Calculated properties

At the r²SCAN level, KAg3F4 (Pm-3n) shows a volume of 17.1 Å^3/atom.
According to GGA-PBEsol, Ge3Si3C2 (Pmm2) (uniaxially strained by -2.4% along [001]) has a volume of 15.6 Å^3/atom.
According to r²SCAN, ZrPdSi (Pnma) has an elastic tensor component C11 of 274 GPa, an elastic tensor component C12 of 125 GPa, an elastic tensor component C13 of 101 GPa, an elastic tensor component C22 of 265 GPa, an elastic tensor component C23 of 122 GPa and an elastic tensor component C33 of 315 GPa.
According to r²SCAN, CaYPdGa (Amm2) has a density of states at the Fermi level of 0.94 per eV per atom.
At the r²SCAN level, W3Si4 (I4/mmm) shows a volume of 13.7 Å^3/atom.
At the PBEsol+DMFT at 600 K with a fixed double counting level, AgCr2S4 (Fd-3m) shows a magnetic-ion PDOS normalized to the total DOS at the poorer DMFT gap edge (0 when the gap is absent or determined by a wide band) of 0.00 % and an average long-lived magnetic moment of the Cr atoms from DMFT of 2.99 μ_B.
According to r²SCAN, YNbF6 (P21/m) has an enthalpy of formation of -3.76 eV atom⁻¹.
According to HSE06+SOC, BiCuW2O8 (P-1) has an intrinsic conductivity normalised by the scattering time τ along the axis of highest σ at 900 K of 0.00033 ×10¹⁸ per Ω m s, a second-largest principal value of intrinsic σ/τ at 900 K of 8.7e-05 ×10¹⁸ per Ω m s and a lowest principal conductivity over scattering time at 900 K without doping of 7.6e-05 ×10¹⁸ per Ω m s.
At the r²SCAN level, ScInB (P-3m1) shows a highest magnetic moment on any atom of 0.14 μ_B, a spontaneous magnetization of 0.09 T, an absolute spin polarisation at the Fermi level of 6 % and a lowest energy among non-FM spin configurations, referenced to FM of 5 meV per magnetic atom.
According to r²SCAN, amorphous Co-P-Ta (19 at.% P and 16 at.% Ta, balance Co) (remark: a learned potential made the glass) has a vibrational specific heat (harmonic, T = 500 K) of 0.328 J/g·K and a vibrational specific heat (harmonic, T = 600 K) of 0.332 J/g·K.
At the time-dependent r2SCAN level, Al2GeS (I-42d) shows an energy of the dominant peak in the electron energy-loss spectrum from time-dependent DFT of 16.1 eV.
At the r²SCAN level, Ba2Si3O8 (P21) shows a position of the strongest infrared absorption band of 1101 1/cm, an I_IR of the strongest band of 936 km/mol, a sum of IR intensities of 8595 km/mol and a highest polar LO phonon frequency of 1163 1/cm.
According to HSE, the Ga_Pb defect (site 2 of 2) in LiIrPb2O6 (R3) (1-in-8 replacement) has a density of states within about 0.4 eV of the Fermi energy of 0.325 states/eV per atom.
According to r2SCAN+rVV10, Pm-3m HoTl(110) on I4/mmm Pt2Si(101), fit 2 has an interface separation energy of 3.07 J/m2, a shortest interfacial contact distance of 2.72 Å and a contact potential of -1.15 eV.
According to r2SCAN+U, A-site-ordered perovskite PrCu3Mn4O12 has a nearest-neighbour Mn–O distance of 1.93 Å, a nearest-neighbour Cu–O distance of 1.97 Å and a nearest-neighbour Pr–O distance of 2.57 Å.
At the HSE level, Sc2SO6 (P212121) (temperature: 300) shows a lattice contribution to the thermal conductivity at 300 K, maximum over all directions (Boltzmann transport, HSE06) of 4.81 W m⁻¹ K⁻¹, an average lattice thermal conductivity without isotope scattering at 300 K from the Boltzmann transport equation using HSE06 of 4.60 W m⁻¹ K⁻¹, a four-phonon scattering fraction for heat-carrying phonons at 300 K (BTE, HSE06) of 4.0 %, a phonon mean free path at 50% cumulative lattice thermal conductivity at 300 K (BTE, HSE06) of 23.7 nm, a BTE-calculated a-axis lattice thermal conductivity κ_L at T = 300 K at the HSE06 level of 4.70 W m⁻¹ K⁻¹ and a bb component of the lattice thermal conductivity tensor at 300 K (BTE with HSE06 force constants) of 4.25 W m⁻¹ K⁻¹.